Formula; Symmetry; Theory; Remark; Result
As2B9KP8; C222; r²SCAN; -; "cell volume V 1064 Å³; number of atoms in the cell 80"
Sb3Zr5; P6_3/mcm; r²SCAN; -; cell volume V (Z = 2) 361.6 Å³
Ag2PdY3; P-3m1; GGA-PBEsol; -; "cell volume V (Z = 1) 133.2 Å³; volume per atom 22.20 Å³"
Hf2Si4TaTi; Pmm2; MACE-MPA-0 (machine-learned potential); -; cell volume V (8 atoms) 132.2 Å³
Au4Mg2Y3; Amm2; r²SCAN; -; "cell volume V (Z = 2) 397.3 Å³; volume per atom 22.07 Å³"
BaF7SbZn; P2_1/c; r²SCAN; -; "cell volume V (40 atoms) 586.4 Å³; volume per atom 14.66 Å³"
MnTi2W2; I4/mmm; r²SCAN; -; cell volume V (Z = 2) 155.3 Å³
Cu3Ir; I4/mmm; PET-MAD-S 1.6 (machine-learned potential); -; "cell volume V (Z = 2) 98.23 Å³; volume per atom 12.28 Å³"
CaCdGa3; I-4m2; r²SCAN; -; "cell volume V (Z = 2) 209.0 Å³; volume per atom 20.90 Å³"
Ga2Mg2Se3Te2; P-3m1; SevenNet-l3i5+D3(BJ) (machine-learned potential); -; cell volume V (Z = 1) 224.2 Å³
AlCo3Pt2; P4/mmm; MACE-MPA-0 (machine-learned potential); -; "cell volume V 77.77 Å³; number of formula units Z 1"
Fe3Co2Ni; P3m1; MEAM (force field); not the ground state; "cell volume V 68.48 Å³; number of formula units Z 1"
As2LaO2Ru2Th; P4mm; r²SCAN; -; cell volume V (8 atoms) 139.6 Å³
ordered Zr2GaSe1.5S2.5; Cm; GGA-PBEsol; -; "cell volume V 650.0 Å³; number of atoms in the cell 28"
vanadium dioxide; Imma; r2SCAN+U; -; "cell volume V 568.3 Å³; number of formula units Z 8"
CdSe4SnZn; I-4; r2SCAN0; -; "cell volume V 380.4 Å³; number of atoms in the cell 14; volume per atom 27.17 Å³"
Ge3SiSn4; Pmm2; GGA-PBEsol; -; "cell volume V 224.7 Å³; number of formula units Z 1"
Ca2Bi; I4/mmm; r2SCAN+rVV10; -; "cell volume V 390.8 Å³; number of formula units Z 4"
MnNiGe; P4/nmm; GGA-PBE; -; "cell volume V (Z = 2) 79.08 Å³; volume per atom 13.18 Å³"
Li2Se3Ti; Imm2; GGA-PBEsol; -; "cell volume V 287.3 Å³; number of formula units Z 2"
Mg6NbPb3Ti2; C2/m; OFR2; -; cell volume V (24 atoms) 480.5 Å³
Cd2GaBiO6; R3; HSE06; -; cell volume V (hexagonal axes, 30 atoms) 366.0 Å³
K2O6PdPt3; R-3m; r2SCAN+rVV10; -; "cell volume V (hexagonal axes) 603.7 Å³; number of formula units Z 3"
GeSSe; C2; PET-OMAD-S (machine-learned potential); -; cell volume V (24 atoms) 486.4 Å³